First-principles data

## RbSbBrF3 (space group P-1), electrons
r2SCAN + spin-orbit coupling results
max. power factor/τ (T = 300 K): 4.8 ×10¹⁰ W/(m K² s)
max. power factor/τ (T = 600 K): 12 ×10¹⁰ W/(m K² s)
max. power factor/τ (T = 900 K): 14 ×10¹⁰ W/(m K² s)

## orthorhombic ZrGeTe$_{4}$ (space group Cmc2$_{1}$, No. 36), conduction electrons
r2SCAN + spin-orbit coupling results
remark: The undoped crystal's own electrons and holes change the coefficient by 10 μV/K or more up to 10¹⁹ per cm³ at 600 K and up to 10¹⁹ at 900 K, and the second set's often at heavier doping and lower temperature too. Those values hang on the gap, and on giving electrons and holes the same relaxation time. r2SCAN usually makes a gap too narrow. HSE06 gives these bands a gap of 0.62 eV
max. power factor/τ (T = 300 K): 7.1 ×10¹⁰ W/(m K² s)
max. power factor/τ (T = 600 K): 18 ×10¹⁰ W/(m K² s)
max. power factor/τ (T = 900 K): 26 ×10¹⁰ W/(m K² s)

## hexagonal BaSn$_{3}$O$_{4}$ (space group P-62c, No. 190), conduction electrons
r2SCAN + spin-orbit coupling results
max. power factor/τ (T = 300 K): 13 ×10¹⁰ W/(m K² s)
max. power factor/τ (T = 600 K): 29 ×10¹⁰ W/(m K² s)
max. power factor/τ (T = 900 K): 44 ×10¹⁰ W/(m K² s)

## chalcopyrite CuBS$_{2}$, conduction electrons
HSE06 + spin-orbit coupling results
maximum PF/τ at 300 K with a Seebeck coefficient of at least 100 μV/K in magnitude: 2.8 ×10¹⁰ W/(m K² s)
maximum PF/τ at 600 K with a Seebeck coefficient of at least 100 μV/K in magnitude: 27 ×10¹⁰ W/(m K² s)

## orthorhombic Mg$_{3}$HgSe$_{4}$ (space group Pmn2$_{1}$, No. 31), conduction electrons
r2SCAN + spin-orbit coupling results
max. power factor/τ (T = 300 K): 1.9 ×10¹⁰ W/(m K² s)
max. power factor/τ (T = 600 K): 5.0 ×10¹⁰ W/(m K² s)
max. power factor/τ (T = 900 K): 8.7 ×10¹⁰ W/(m K² s)

## RbNaLi6Si2O8 (space group C2/m), electrons
HSE06 + spin-orbit coupling results
max. power factor/τ (T = 300 K): 3.0 ×10¹⁰ W/(m K² s)
max. power factor/τ (T = 600 K): 8.3 ×10¹⁰ W/(m K² s)
max. power factor/τ (T = 900 K): 15 ×10¹⁰ W/(m K² s)

## B1 PbTe, conduction electrons
HSE06 + spin-orbit coupling results
max. power factor/τ (T = 300 K): 5.0 ×10¹⁰ W/(m K² s)
max. power factor/τ (T = 600 K): 21 ×10¹⁰ W/(m K² s)
max. power factor/τ (T = 900 K): 50 ×10¹⁰ W/(m K² s)

## CoSb2-type IrN$_{2}$, conduction electrons
HSE06 + spin-orbit coupling results
max. power factor/τ (T = 300 K): 17 ×10¹⁰ W/(m K² s)
max. power factor/τ (T = 600 K): 42 ×10¹⁰ W/(m K² s)
max. power factor/τ (T = 900 K): 66 ×10¹⁰ W/(m K² s)